Task: estimate the r2SCAN meta-GGA result for Ba4CaZn (space group #123).
Answer: elastic stiffness C11 26.2 GPa, elastic stiffness C12 4.3 GPa, elastic stiffness C13 7.0 GPa, elastic stiffness C33 23.7 GPa, elastic stiffness C44 8.7 GPa and elastic stiffness C66 3.2 GPa

Q: What does r2SCAN meta-GGA give for TbCr6Ge6 (space group #38)?
A: The elastic stiffness C11 is 262 GPa, the elastic stiffness C12 is 47.1 GPa, the elastic stiffness C13 is 52.9 GPa, the elastic stiffness C22 is 150 GPa, the elastic stiffness C23 is 12.0 GPa and the elastic stiffness C33 is 153 GPa.

Q: What does r2SCAN meta-GGA give for NbPtGa2 (space group #123)?
A: The elastic stiffness C11 is 242 GPa, the elastic stiffness C12 is 163 GPa, the elastic stiffness C13 is 137 GPa, the elastic stiffness C33 is 237 GPa, the elastic stiffness C44 is 67.6 GPa and the elastic stiffness C66 is 65.1 GPa.

Task: estimate the r2SCAN meta-GGA result for dicesium potassium hexacyanoferrate(III) (space group #14).
Answer: elastic stiffness C44 5.1 GPa, elastic stiffness C55 3.5 GPa, elastic stiffness C66 8.0 GPa, elastic stiffness C15 0.4 GPa, elastic stiffness C25 0.1 GPa and elastic stiffness C35 1.6 GPa

Q: What does r2SCAN meta-GGA give for Ag2ZrSe3 (space group #1)?
A: The elastic stiffness C45 is 1.8 GPa, the elastic stiffness C46 is -1.6 GPa and the elastic stiffness C56 is 1.8 GPa.

Q: What does r2SCAN meta-GGA give for Sr3Mg7In4 (space group C2/m)?
A: The elastic stiffness C44 is 33.3 GPa, the elastic stiffness C55 is 12.9 GPa, the elastic stiffness C66 is 26.9 GPa, the elastic stiffness C15 is -3.1 GPa, the elastic stiffness C25 is -3.6 GPa and the elastic stiffness C35 is 6.9 GPa.

Task: estimate the r2SCAN+rVV10 result for Ag2MgP2S6 (space group C2/c).
Answer: elastic stiffness C46 -0.3 GPa

Task: estimate the r2SCAN meta-GGA result for Y4Ru2Pd (space group #166).
Answer: elastic stiffness C11 128 GPa, elastic stiffness C12 68.3 GPa, elastic stiffness C13 76.8 GPa, elastic stiffness C33 112 GPa, elastic stiffness C44 48.9 GPa and elastic stiffness C14 19.1 GPa